formula, symmetry, case, measured, theory, remark, result
rock-salt RbI, Fm-3m, -, "bulk modulus = 10.6 GPa (rocksalt, 293 K)", rVV10, -, K_0 13 GPa
cubic intermetallic V6RuGa, Pm-3, -, -, r2SCAN meta-GGA, -, N(E_F) 0.83 per eV per atom
rhombohedral thallium lanthanum selenide (TlLaSe2), R-3m, -, -, r2SCANh, -, total magnetic moment per atom 0.00 μ_B/atom
Pu2O2Te, I4/mmm, -, -, r2SCAN meta-GGA, -, enthalpy of formation -2.92 eV/atom
rhombohedral Bi2 S3 Sb2, R-3m, at 300 K, -, r2SCAN+rVV10, -, phonon thermal conductivity along the a axis 3.3 W/m·K; b-axis lattice thermal conductivity 3.3 W/m·K; c-axis phonon thermal conductivity k_ph 0.51 W/m·K
tetragonal cadmium beryllium sulfide (Cd3BeS4), I-42m, hole-type charge carriers, -, HSE06 + spin-orbit coupling, -, maximum power factor per unit relaxation time (PF/τ) for Seebeck magnitudes ≥ 100 μV/K at 300 K 16 ×10¹⁰ W/(m K² s)
rhombohedral lanthanum palladium antimonide (LaPd2Sb), R-3m, -, -, r2SCAN meta-GGA, -, 5d-projected electron count per La site in the occupied bands 2.0; barycentre of the filled part of the La 5d band referenced to the Fermi energy -2.80 eV; 4f-projected electron count per La site in the occupied bands 0.2; barycentre of the filled part of the La 4f band referenced to the Fermi energy -2.35 eV; 4d-projected electron count per Pd site in the occupied bands 9.4; barycentre of the filled part of the Pd 4d band referenced to the Fermi energy -3.33 eV
cotunnite-type PbBr2, -, -, -, r2SCAN+rVV10, -, "dE_g/dP 26.8 meV/GPa; calculated band gap volume deformation potential -0.71 eV; calculated direct band gap deformation potential ∂E_g,dir/∂ln V -0.78 eV; incompressibility K 26.5 GPa"
tetragonal As1 B2 Mg2 Rh5, P4/mbm, -, -, r2SCAN meta-GGA, -, intensity reflection coefficient at 450 nm 48 %; intensity reflection coefficient at 550 nm 50 %; intensity reflection coefficient at 633 nm 50 %; intensity reflection coefficient at 650 nm 50 %
cubic magnesium antimonide (Mg7Sb), Fm-3m, -, -, r2SCAN meta-GGA, -, calculated energy band gap 0.00 eV
Hf3CrAl2C2, P3m1, "neutral N interstitial, 32-atom cell, from the pure elements", -, optB88-vdW, doubtful: it includes the strain energy of another functional's geometry, formation enthalpy -2.44 eV
rhombohedral Gd2(C3H2O6)3·6H2O, R32, -, -, r2SCAN+rVV10 and HSE06, -, electronic part of the relative permittivity (ε_el) 2.33; ionic part of the relative permittivity 2.35; index of refraction (n) 1.53; optical birefringence 0.038; sub-bandgap reflectance 0.043; electronic polarizability 39.8 Å³ per formula unit